Simulation summary

formula; symmetry; case; theory; remark; result
triclinic InSe3; P1; -; r²SCAN+rVV10; -; "nearest-neighbour Se–Se distance 2.36 Å; shortest In–Se distance 2.54 Å"
triclinic Pu3Cs4Si4O17; P1; -; r²SCAN+U; -; total ms (with SOC) 9.56 μB per formula unit
Ca2CoWO6; C2/m; -; r²SCAN+U; -; "average QTAIM charge of Ca 1.62 e; average QTAIM charge of Co 1.44 e; average QTAIM charge of W 3.18 e; average QTAIM charge of O -1.31 e"
tetragonal HfP2S8; P-4n2; -; r²SCAN+rVV10; -; "avg. on-site spring constant k of Hf 239 N/m; avg. on-site spring constant k of P 374 N/m; avg. on-site spring constant k of S 166 N/m"
orthorhombic TiBr2I; Amm2; neutral vacancy on the Br sublattice (site 2 of 3), 32-atom cell, from the pure elements; SevenNet-l3i5 (machine-learned potential); doubtful: it includes the strain energy of another functional's geometry; ΔEf 1.93 eV
triclinic GaSeTe; P1; -; rev-vdW-DF2; -; cell volume per atom 27.3 Å3/atom
Cd2HgSSe2; Cmc21; -; hybrid DFT (HSE06); -; "a 12.89 Å; b-axis lattice constant 7.438 Å; c 7.009 Å; density 6.080 g/cc; average nearest-neighbor distance 2.592 Å"
SrAl5; F-43m; -; DFT-LDA; -; cell volume per atom 20.0 Å3/atom
hexagonal Ru3Ti; P63/mmc; -; HISS; -; calculated energy gap 0.00 eV
monoclinic La4N2Te3; C2/m; at 300 K; r²SCAN+rVV10; -; "lattice thermal conductivity κL 2.0 W/(m·K); lattice thermal conductivity without isotope scattering 2.0 W/(m·K); κL at 100 nm grain size 1.6 W/(m·K); phonon thermal diffusivity Dph 1.5 mm²/s; constant-volume heat capacity 1.33 MJ/(m³ K); heat-capacity-weighted anharmonic linewidth (% of frequency) 1.6"
Pm-3m CoGa(110) on I-42m Cu2ZnSiTe4(001); -; -; r²SCAN+rVV10; -; "shortest interatomic distance across the interface 2.34 Å; interface dipole potential 1.05 eV"
RuAuZn; P4/nmm; -; DFT (r2SCAN); -; "G-modulus 51.7 GPa; E-modulus 141 GPa; Poisson's coefficient ν 0.36; density 13.5 g/cc; bulk modulus −V(∂P/∂V) 167 GPa; universal anisotropy index A^U 1.2"
tetragonal HfBa2O4; I4/mmm; holes in the valence band; HSE06+SOC; -; "thermoelectric power (TEP) at 900 K with doping of 1e+18 per cubic centimetre 820 μV/K; thermoelectric power (TEP) at 900 K with doping of 1e+19 per cubic centimetre 622 μV/K; thermoelectric power (TEP) at 900 K with doping of 1e+20 per cubic centimetre 424 μV/K; thermoelectric power (TEP) at 900 K with doping of 1e+21 per cubic centimetre 230 μV/K"
CsSrAsBr6; P312; -; r²SCAN+rVV10; -; "E above hull 103 meV/atom; E_coh 3.05 eV atom⁻¹; density 3.51 g/cc"
TiB2(0001) [P6/mmm]/GaP(110) [F-43m] Schottky contact; -; -; r²SCAN+rVV10 with HSE06 band edges; this method failed a lab check: a barrier's change between two metals on one substrate; "electron barrier height 1.05 eV; hole barrier height 1.16 eV"
hexagonal Au6BaSb4; P-6; -; DFT (r2SCAN); -; "Fermi-level DOS projected onto Ba 5d orbitals (per eV per Ba atom) 0.28; Fermi-level DOS projected onto Au 5d orbitals (per eV per Au atom) 0.11; Fermi-level DOS projected onto Sb 5s orbitals (per eV per Sb atom) 0.039; Fermi-level DOS projected onto Sb 5p orbitals (per eV per Sb atom) 0.55"